Calculated properties

PrCd(100) deposited on SrMoO₄(001) was studied in r2SCAN+rVV10, where its shortest nearest-neighbour distance across the interface equals 2.35 Å and its interface dipole equals -0.49 eV.